DFT results

| crystal | space group | theory | result |
|---|---|---|---|
| CsLiCuAgBr4 | C2 | BLYP | unit cell volume 557.4 Å³; number of formula units Z 2; volume per atom 34.84 Å³ |
| orthorhombic perovskite cadmium titanate | Pnma, no. 62 | PET-MAD-S 1.6 (machine-learned potential) | volume of the unit cell (20 atoms) 219.3 Å³ |
| RbZnScN2 | P-4m2, no. 115 | MACE-MPA-0 (machine-learned potential) | unit cell volume (5 atoms) 97.64 Å³ |
| Mo2GeC | P-4m2 | DFT-PBEsol | cell volume (4 atoms) 62.33 Å³ |
| fluorite-type platinum dialuminide | - | rSCAN | cell volume V 206.4 Å³; number of formula units Z 4; volume per atom 17.20 Å³ |
| ordered Sn0.5Si0.5O2 | P-42_1m, no. 113 | PET-MAD-S 1.6 (machine-learned potential) | volume of the unit cell (12 atoms) 117.9 Å³; volume per atom 9.825 Å³ |
| GaAlS3 | Pnma, no. 62 | DFT-HSE06 | unit cell volume 419.6 Å³; number of atoms in the cell 20 |
| half-Heusler ScNiSb | - | DFT-r2SCAN | unit-cell volume 224.4 Å³; number of formula units Z 4 |
| MgHfN2 | I-42d, no. 122 | MACE-MPA-0+D3(BJ) (machine-learned potential) | cell volume V (Z = 4) 220.8 Å³ |
| CuZrF6 | P-31c | SevenNet-l3i5 (machine-learned potential) | volume of the unit cell (Z = 2) 230.6 Å³; volume per atom 14.41 Å³ |
| TlAg7Bi8F32 | P4/mmm, no. 123 | r²SCAN0 | cell volume V 736.8 Å³; number of formula units Z 1 |
| molybdenum diiodide (MoI2) | Cmce, no. 64 | r²SCAN+D3 | volume of the unit cell (Z = 24) 2533 Å³; volume per atom 35.18 Å³ |
| InSiTe3 | R-3 | rev-vdW-DF2 | cell volume V (hexagonal axes) 936.6 Å³; number of atoms in the cell 30 |
| Th2IrC2 | I4/mmm, no. 139 | vdW-DF3-opt2 | volume of the conventional unit cell (10 atoms) 179.3 Å³ |
| Mg8Sn8Sb15Te | C2, no. 5 | HSEsol | unit-cell volume (64 atoms) 2170 Å³ |
| CaZn2P2 | P-3m1 | PET-MAD-S 1.6 (machine-learned potential) | unit-cell volume 95.21 Å³; number of atoms in the cell 5; volume per atom 19.04 Å³ |